Computed values

With r²SCAN, we obtain for rubidium silver titanium fluoride (RbAgTiF<sub>6</sub>) (P312, no. 149) (remark: doubtful: two programs disagree under PBEsol) a n<sub>e</sub> − n<sub>o</sub> of -0.096.
Calculations on manganese tin oxide (MnSn<sub>2</sub>O<sub>6</sub>) (P4<sub>2</sub>/mnm, no. 136) with r2SCAN+U+rVV10 yield a mass per unit volume of 6.48 g cm⁻³ and a ΔE vs. competing phases of 41 meV per atom.
With r2SCAN+rVV10, we obtain for Na2UI6 (R-3) a net magnetic moment μ of 0.00 Bohr magnetons per atom.
Calculations on the Cu-Zn compound CuZn<sub>8</sub> (I4/mmm, no. 139) with r²SCAN yield a reflectivity for light of wavelength 450 nm of 86 %, a reflectivity for light of wavelength 550 nm of 90 %, a reflectivity for light of wavelength 633 nm of 91 % and a reflectivity for light of wavelength 650 nm of 91 %.
With r2SCAN with HSE06 band edges, we obtain for F<sub>O</sub> in barium lanthanum tantalum oxide (Ba<sub>2</sub>LaTaO<sub>6</sub>) (P2<sub>1</sub>/c, no. 14) (site 4e at 0.2 0.0 0.27, in the growth that favours it most) (remark: further charges may be stable) an E<sub>form</sub> at the VBM (q = +1) of -3.40 eV and an E<sub>form</sub> at the VBM (q = 0) of 1.43 eV.
With r2SCAN with HSE06 band edges, we obtain for Zn<sub>N</sub> in Zn<sub>4</sub>P<sub>6</sub>ON<sub>12</sub> (I-43m, no. 217) (in equilibrium with the phases into which the crystal would decompose) (remark: further charges may be stable) an E<sub>form</sub> at the VBM (q = +1) of 2.38 eV, an E<sub>form</sub> at the VBM (q = 0) of 5.22 eV, an E<sub>form</sub> at the VBM (q = -1) of 8.07 eV, an E<sub>form</sub> at the VBM (q = -2) of 12.74 eV and an E<sub>form</sub> at the VBM (q = -3) of 17.19 eV.
Calculations on titanium silicide (Ti<sub>3</sub>Si<sub>4</sub>) (Cmcm, no. 63) with r²SCAN yield a d<sub>NN</sub>(Si–Si) of 2.35 Å and a d<sub>NN</sub>(Ti–Si) of 2.54 Å.
With r2SCAN with HSE06 band edges, we obtain for Si<sub>B</sub> in Ca<sub>3</sub>BN<sub>3</sub> (P4/mmm, no. 123) a (2−/−) defect level above the top of the valence band of 1.33 eV and a (2−/−) defect level below the bottom of the conduction band of 0.00 eV.
With r2SCAN+rVV10, we obtain for Fm-3m KF(100) on F-43m SiGe(110) a W<sub>sep</sub> of 0.240 J/m2, a shortest film–substrate distance of 2.07 Å and an interface dipole barrier of -2.33 eV.
Calculations on palladium phosphide (Pd<sub>2</sub>P) (Fm-3m, no. 225) with r²SCAN yield a Fermi-level density of states of 0.62 per eV per atom.
Calculations on copper aluminum chromium selenide (CuAlCr<sub>4</sub>Se<sub>8</sub>) (F-43m, no. 216) with r2SCAN and HSE06 yield a maximum e<sub>33</sub> over all directions of 0.01 C/m², a maximum longitudinal piezoelectric strain constant of 0.1 pC/N, a largest piezoelectric shear constant d of 0.2 pC/N, a hydrostatic charge coefficient d<sub>h</sub> (absolute value) of 0.0 pC/N, a max. longitudinal piezo voltage constant g of 1.2 mV m/N and a highest electromechanical coupling constant K² (thickness mode) of 0.0 %.
Calculations on Ba4AuSn (C2/c) with r²SCAN yield a formation enthalpy of -0.59 eV/atom.
With r²SCAN, we obtain for cesium magnesium iodide (Cs<sub>2</sub>MgI<sub>4</sub>) (I4/mmm, no. 139) an electron effective mass of 0.47 m₀.
With r2SCAN+rVV10 with HSE06 band edges, we obtain for the CsF(100)/CdTe(100) heterojunction a valence band step from CdTe to CsF of -3.70 eV and a conduction band step from CdTe to CsF of 2.36 eV.
Calculations on holes in lanthanum tantalum oxide (LaTa<sub>3</sub>O<sub>9</sub>) (C2/m, no. 12) with r2SCAN with spin–orbit coupling yield a (S²σ/τ)_max at T = 300 K of 16 ×10¹⁰ W/(m K² s), a (S²σ/τ)_max at T = 600 K of 22 ×10¹⁰ W/(m K² s) and a (S²σ/τ)_max at T = 900 K of 28 ×10¹⁰ W/(m K² s).
Calculations on niobium selenide (NbSe<sub>3</sub>) (P2<sub>1</sub>/m, no. 11) with GGA-PBEsol yield a bulk elastic modulus of 38 GPa.
Calculations on an atomically thin sheet of ZrTeSe<sub>4</sub> (C2/m, no. 12) (2 layers) with MACE-MPA-0+D3(BJ) (machine-learned potential) yield a cleavage energy E<sub>cl</sub> of 0.42 J/m2.
Calculations on the Ni-Rh-Pt compound NiRhPt<sub>2</sub> (Cmmm, no. 65) with r²SCAN yield a Ni-site V<sub>zz</sub> of -4.21 ×10²¹ V/m², an EFG asymmetry parameter η at the Ni site of 0.70, an unsigned quadrupole coupling constant (QCC) of Ni of 16.5 MHz, a position of the highest-frequency peak in the nickel NQR spectrum of 8.89 MHz and a Rh-site V<sub>zz</sub> of 1.74 ×10²¹ V/m².
With r²SCAN, we obtain for mullite-type Bi<sub>2</sub>Ga<sub>4</sub>O<sub>9</sub> a Ga 4p electron count per atom (filled states) of 0.8, a mean energy of the filled gallium 4p states measured from the valence band edge of -3.29 eV, an O 2p electron count per atom (filled states) of 5.0 and a mean energy of the filled oxygen 2p states measured from the valence band edge of -2.17 eV.
With HSE, we obtain for Ni2PdO4 (Cmmm) a V/N of 10.6 A^3/atom.
With r²SCAN, we obtain for RbSF5 (Pnma) a frequency of the highest polar LO mode of 785 1/cm.
Calculations on a (1 1 1)-oriented surface of Pd-Au compound PdAu<sub>3</sub> (I4/mmm, no. 139) with r²SCAN yield a surface energy σ of 1.20 J/m2.
Calculations on ZrSn<sub>2</sub>S<sub>5</sub>Se (Cm, no. 8) with r2SCAN+rVV10 yield an a-axis length of 13.64 Å, a b-axis length of 3.682 Å, a cell parameter along the c axis of 8.833 Å, a mass per unit volume of 4.409 g cm⁻³, an average nearest-neighbor distance ⟨d<sub>NN</sub>⟩ of 2.568 Å and a lattice angle β of the conventional cell of 105.4 degrees.
With GGA-PBEsol, we obtain for rubidium actinium telluride (RbAcTe<sub>2</sub>) (P6<sub>3</sub>/mmc, no. 194) (on the lattice of CsAcTe2) a lowest optical-branch frequency at the BZ center (negative for an imaginary mode) of 18.56 1/cm, a mean electronic dielectric constant ε<sub>∞</sub> of 5.658, a static refractive index n(0) averaged over directions of 2.379 and a n<sub>e</sub> − n<sub>o</sub> of -0.305.
Calculations on aluminum chromium sulfide (AlCrS<sub>3</sub>) (Cmc2<sub>1</sub>, no. 36) with r2SCAN+rVV10 yield a chromium site moment of 2.76 μB.
Calculations on the Ni-Cu-Al compound Ni<sub>2</sub>CuAl<sub>3</sub> (Cmmm, no. 65) (at 10 GPa) with r²SCAN yield a density of states within about 0.2 eV of the Fermi energy of 0.245 states/eV per atom.
Calculations on IrGeAs (P2<sub>1</sub>/c, no. 14) with r²SCAN yield a bulk elastic modulus of 167 GPa.
With r²SCAN, we obtain for cesium mercury rhodium fluoride (CsHgRhF<sub>6</sub>) (P312, no. 149) a valence-band hole effective mass within the ab plane of 38 m₀.
Calculations on calcium platinum silver antimonide (Ca<sub>2</sub>Pt<sub>4</sub>AgSb<sub>3</sub>) (P-4m2, no. 115) with r²SCAN yield a reflectivity for light of wavelength 450 nm of 43 %, a reflectivity for light of wavelength 550 nm of 45 %, a reflectivity for light of wavelength 633 nm of 48 % and a reflectivity for light of wavelength 650 nm of 50 %.
Calculations on barium iron tungsten oxide (Ba<sub>3</sub>Fe<sub>2</sub>WO<sub>9</sub>) (P-3m1, no. 164) with r²SCAN yield an AFM ordering temperature (T<sub>N</sub>) of 458 K, a mean-field ordering temperature of 930 K, a T<sub>CW</sub> of -939 K, an energy width of the spin-wave spectrum of 102 meV, a spin-wave velocity v<sub>sw</sub> (maximum) of 37 km s⁻¹ and a spin-wave velocity along the slowest direction of 15 km s⁻¹.
With r2SCAN+rVV10, we obtain for Y<sub>2</sub>SiO<sub>5</sub>(10-1) covered by Mg(10-11) a shortest film–substrate distance of 2.01 Å and an interface dipole barrier of 0.959 eV.
With r2SCAN+rVV10 with HSE06 band edges, we obtain for N<sub>Se</sub> in barium bismuth indium selenide (Ba<sub>2</sub>BiInSe<sub>5</sub>) (Cmc2<sub>1</sub>, no. 36) (site 4a at 0 0.04 0.63, in the growth that favours it most) (remark: further charges may be stable) an E<sub>form</sub> at the VBM (q = 0) of 3.83 eV and an E<sub>form</sub> at the VBM (q = -1) of 4.15 eV.